Simulation summary

r²SCAN+rVV10 gives monoclinic TiTe5 (space group Cm) a cell volume (12 atoms) of 369.5 Å³. PBEsol gives tetragonal HfZr4N5 (space group I4/m) a cell volume of 234.2 Å³ and a number of formula units Z of 2. r²SCAN predicts that V2In2N (space group R-3m) has a cell volume (hexagonal axes) of 235.9 Å³ and a number of atoms in the cell of 15. r²SCAN predicts that rhombohedral Sc2SeTe (space group R-3m) has a cell volume (hexagonal axes) of 274.2 Å³ and a number of formula units Z of 3. SevenNet-0 (machine-learned potential) predicts that hexagonal TiWN2 (space group P-6m2) has a cell volume of 40.24 Å³, a number of formula units Z of 1 and a volume per atom of 10.06 Å³. PBEsol gives tetragonal Al3Sc2Au2Zn (space group P-4m2) a cell volume of 135.4 Å³ and a number of formula units Z of 1. r²SCAN+U predicts that Zn7Mo6O24 (space group P-1) has a cell volume (37 atoms) of 510.2 Å³. PBEsol gives orthorhombic ordered Ga0.75Al0.25P (space group Amm2) a cell volume of 323.3 Å³ and a number of atoms in the cell of 16.